Simulation summary

[r2SCAN+rVV10] NaTiF4 [P21/c]: maximum altermagnetic splitting ΔE_max = 0.01 eV, energy by which the lowest altermagnetic ordering is favored over its best non-AM competitor = 0.0 meV per magnetic atom
[r2SCAN+U+rVV10] β-MnO2 [P42/mnm]: maximum altermagnetic splitting ΔE_max = 0.62 eV, average altermagnetic spin splitting = 0.089 eV, energy by which the lowest altermagnetic ordering is favored over its best non-AM competitor = 0.3 meV per magnetic atom
[r2SCAN+U] Mn2HF3 [P-421m]: maximum altermagnetic splitting ΔE_max = 0.58 eV, average altermagnetic spin splitting = 0.094 eV, energy by which the lowest altermagnetic ordering is favored over its best non-AM competitor = 2.0 meV per magnetic atom
[r2SCAN+U] MnCoF4 [I41md, no. 109]: maximum altermagnetic splitting ΔE_max = 0.16 eV, average altermagnetic spin splitting = 0.040 eV, energy by which the lowest altermagnetic ordering is favored over its best non-AM competitor = 8.5 meV per magnetic atom
[r2SCAN] MoNaClF3 [Cc, no. 9]: maximum altermagnetic splitting ΔE_max = 0.07 eV, average altermagnetic spin splitting = 0.016 eV, energy by which the lowest altermagnetic ordering is favored over its best non-AM competitor = 2.4 meV per magnetic atom
[r2SCAN] MoNaF4 [P21/c, no. 14]: maximum altermagnetic splitting ΔE_max = 0.06 eV, average altermagnetic spin splitting = 0.016 eV, energy by which the lowest altermagnetic ordering is favored over its best non-AM competitor = 0.0 meV per magnetic atom
[r2SCAN] CoMn2H5 [I4mm, no. 107]: maximum altermagnetic splitting ΔE_max = 0.41 eV, average altermagnetic spin splitting = 0.132 eV, energy by which the lowest altermagnetic ordering is favored over its best non-AM competitor = 36.2 meV per magnetic atom
[r2SCAN+U] GdFeO3-type lanthanum titanium trioxide: maximum altermagnetic splitting ΔE_max = 0.02 eV, average altermagnetic spin splitting = 0.008 eV, energy by which the lowest altermagnetic ordering is favored over its best non-AM competitor = 2.3 meV per magnetic atom
[r2SCAN+U+rVV10] Mn3O4 [I41/amd]: maximum altermagnetic splitting ΔE_max = 0.20 eV, average altermagnetic spin splitting = 0.039 eV, energy by which the lowest altermagnetic ordering is favored over its best non-AM competitor = 4.1 meV per magnetic atom
[r2SCAN] Ag2CsF5 [C2/c, no. 15]: maximum altermagnetic splitting ΔE_max = 0.24 eV, average altermagnetic spin splitting = 0.038 eV, energy by which the lowest altermagnetic ordering is favored over its best non-AM competitor = 10.9 meV per magnetic atom
[r2SCAN] K2AgCuF6 [P21/c]: maximum altermagnetic splitting ΔE_max = 0.01 eV, average altermagnetic spin splitting = 0.002 eV, energy by which the lowest altermagnetic ordering is favored over its best non-AM competitor = 0.0 meV per magnetic atom
[r2SCAN+U] FeVO4 [I41md]: maximum altermagnetic splitting ΔE_max = 0.62 eV, average altermagnetic spin splitting = 0.107 eV, energy by which the lowest altermagnetic ordering is favored over its best non-AM competitor = 26.5 meV per magnetic atom
[r2SCAN+U] VFeCaO5 [C2/c, no. 15]: maximum altermagnetic splitting ΔE_max = 0.16 eV, average altermagnetic spin splitting = 0.027 eV, energy by which the lowest altermagnetic ordering is favored over its best non-AM competitor = 0.9 meV per magnetic atom
[r2SCAN+U] MoVF5 [C2/c, no. 15]: maximum altermagnetic splitting ΔE_max = 0.09 eV, average altermagnetic spin splitting = 0.020 eV, energy by which the lowest altermagnetic ordering is favored over its best non-AM competitor = 1.6 meV per magnetic atom
[r2SCAN] NbTcO4 [P-421m]: maximum altermagnetic splitting ΔE_max = 0.49 eV, average altermagnetic spin splitting = 0.105 eV, energy by which the lowest altermagnetic ordering is favored over its best non-AM competitor = 1.5 meV per magnetic atom
[r2SCAN+U] FeF4 [Fdd2]: maximum altermagnetic splitting ΔE_max = 0.33 eV, average altermagnetic spin splitting = 0.045 eV, energy by which the lowest altermagnetic ordering is favored over its best non-AM competitor = 4.1 meV per magnetic atom